Task: estimate the HSE06 hybrid DFT result for As 3d5/2 in chalcopyrite cadmium silicon arsenide.
Answer: binding energy from the valence band top 40.03 eV

Task: estimate the HSE06 hybrid DFT result for Se 3d5/2 in α-germanium selenide.
Answer: binding energy from the valence band top 53.09 eV

Q: What does HSE06 hybrid DFT give for S 2p3/2 in chalcopyrite silver aluminum sulfide (I-42d)?
A: The binding energy from the valence band top is 160.50 eV.

Q: What does r2SCAN meta-GGA give for Al 2p in Ga7AlP8 (F-43m) (reference: aluminium, in space group 225)?
A: The binding energy from the valence band top is 72.61 eV, the binding energy shift is -0.09 eV, the initial state part of the shift is -0.86 eV and the screening part of the shift is 0.77 eV.

Task: estimate the r2SCAN meta-GGA result for the B 1s core level of MgB9N (R-3m) (reference: ZrB2, in space group 191).
Answer: binding energy from the valence band top 187.11 eV, binding energy shift -0.79 eV, initial state part of the shift -1.59 eV and screening part of the shift 0.80 eV

Q: What does r2SCAN meta-GGA give for O 1s in monocalcium aluminate (CaAl2O4) (P2_1/m) (reference: IrO2, in space group 136)?
A: The binding energy from the valence band top is 528.59 eV, the binding energy shift is -1.41 eV, the initial state part of the shift is -3.98 eV and the screening part of the shift is 2.57 eV.

Task: estimate the r2SCAN meta-GGA result for the O 1s core level of Y3SbO7 (Cmcm) (reference: IrO2, in space group 136).
Answer: binding energy from the valence band top 528.25 eV, binding energy shift -1.75 eV, initial state part of the shift -3.46 eV and screening part of the shift 1.71 eV

Task: estimate the HSE06 hybrid DFT result for C 1s in cubic diamond (carbon).
Answer: binding energy from the valence band top 283.74 eV

Task: estimate the HSE06 hybrid DFT result for Ca 2p3/2 in dicalcium ruthenate (Ca2RuO4) (Pbca).
Answer: binding energy from the valence band top 343.83 eV

Task: estimate the HSE06 hybrid DFT result for Si 2p3/2 in Cu2SiS3 (Cmc2_1).
Answer: binding energy from the valence band top 100.96 eV

Q: What does r2SCAN meta-GGA give for the Se 3d core level of MgZnSe2 (I-42d) (reference: 2H-NbSe2, in space group 194)?
A: The binding energy from the valence band top is 53.00 eV, the binding energy shift is -0.10 eV, the initial state part of the shift is -1.14 eV and the screening part of the shift is 1.05 eV.

Q: What does r2SCAN meta-GGA give for Te 3d in Sn3GeTe4 (R3m) (reference: NiTe2, in space group 164)?
A: The binding energy from the valence band top is 572.82 eV, the binding energy shift is 0.20 eV, the initial state part of the shift is -0.20 eV and the screening part of the shift is 0.40 eV.

Task: estimate the HSE06 hybrid DFT result for O 1s in alpha-strontium germanate.
Answer: binding energy from the valence band top 526.90 eV

Task: estimate the HSE06 hybrid DFT result for the F 1s core level of Eu7Cl2F12 (P-6).
Answer: binding energy from the valence band top 684.28 eV

Q: What does HSE06 hybrid DFT give for the Ge 3d5/2 core level of beta-Ge3N4 (P63/m)?
A: The binding energy from the valence band top is 29.17 eV.

Q: What does r2SCAN meta-GGA give for the Zn 2p core level of Cu2ZnSiS4 (Pmn21) (reference: zinc, in space group 194)?
A: The binding energy from the valence band top is 1022.18 eV, the binding energy shift is 0.38 eV, the initial state part of the shift is -0.71 eV and the screening part of the shift is 1.09 eV.

Q: What does r2SCAN meta-GGA give for the Zn 2p core level of ZnInAlO4 (Cmcm) (reference: zinc, in space group 194)?
A: The binding energy from the valence band top is 1020.19 eV, the binding energy shift is -1.61 eV, the initial state part of the shift is -3.79 eV and the screening part of the shift is 2.18 eV.

Task: estimate the HSE06 hybrid DFT result for Se 3d5/2 in Zn4Se3S (R3m).
Answer: binding energy from the valence band top 52.60 eV

Task: estimate the r2SCAN meta-GGA result for the Mo 3d core level of Mo2SeS3 (P3m1) (reference: molybdenum, in space group 229).
Answer: binding energy from the valence band top 228.61 eV, binding energy shift 0.71 eV, initial state part of the shift 0.48 eV and screening part of the shift 0.23 eV

Q: What does HSE06 hybrid DFT give for Ga 2p3/2 in In3GaN4 (Cm)?
A: The binding energy from the valence band top is 1112.59 eV.

Task: estimate the HSE06 hybrid DFT result for Ag 3d5/2 in Ag2ZnSiO4 (Pc).
Answer: binding energy from the valence band top 364.01 eV

Task: estimate the HSE06 hybrid DFT result for O 1s in CaYO(BO3) (Pnma).
Answer: binding energy from the valence band top 526.99 eV

Q: What does HSE06 hybrid DFT give for O 1s in hexagonal zinc metatitanate?
A: The binding energy from the valence band top is 526.43 eV.

Task: estimate the r2SCAN meta-GGA result for Zn 2p in wurtzite-stannite copper zinc silicon selenide (reference: zinc, in space group 194).
Answer: binding energy from the valence band top 1022.24 eV, binding energy shift 0.44 eV, initial state part of the shift -0.55 eV and screening part of the shift 1.00 eV

Task: estimate the r2SCAN meta-GGA result for the S 2p core level of wurtzite CdS (P63mc) (reference: 2H-TaS2, in space group 194).
Answer: binding energy from the valence band top 160.57 eV, binding energy shift -0.24 eV, initial state part of the shift -0.83 eV and screening part of the shift 0.59 eV

Q: What does HSE06 hybrid DFT give for Ca 2p3/2 in orthorhombic CaMoO3?
A: The binding energy from the valence band top is 345.04 eV.

Q: What does r2SCAN meta-GGA give for O 1s in cubic lead zirconate (reference: IrO2, in space group 136)?
A: The binding energy from the valence band top is 527.34 eV, the binding energy shift is -2.66 eV, the initial state part of the shift is -3.65 eV and the screening part of the shift is 0.99 eV.

Task: estimate the HSE06 hybrid DFT result for the S 2p3/2 core level of SnS2 (R-3m).
Answer: binding energy from the valence band top 159.71 eV

Q: What does r2SCAN meta-GGA give for Zr 3d in cubic barium zirconate (Pm-3m) (reference: zirconium, in space group 194)?
A: The binding energy from the valence band top is 179.17 eV, the binding energy shift is 0.37 eV, the initial state part of the shift is -1.86 eV and the screening part of the shift is 2.23 eV.

Task: estimate the HSE06 hybrid DFT result for the O 1s core level of monoclinic wolframite-type CuWO4 (P2/c).
Answer: binding energy from the valence band top 526.95 eV

Q: What does r2SCAN meta-GGA give for O 1s in forsterite (magnesium orthosilicate) (reference: IrO2, in space group 136)?
A: The binding energy from the valence band top is 528.87 eV, the binding energy shift is -1.13 eV, the initial state part of the shift is -4.03 eV and the screening part of the shift is 2.89 eV.

Task: estimate the r2SCAN meta-GGA result for the P 2p core level of Ag3Sn2Si3P6 (I-43m) (reference: CoP, in space group 62).
Answer: binding energy from the valence band top 129.09 eV, binding energy shift -0.41 eV, initial state part of the shift -0.69 eV and screening part of the shift 0.28 eV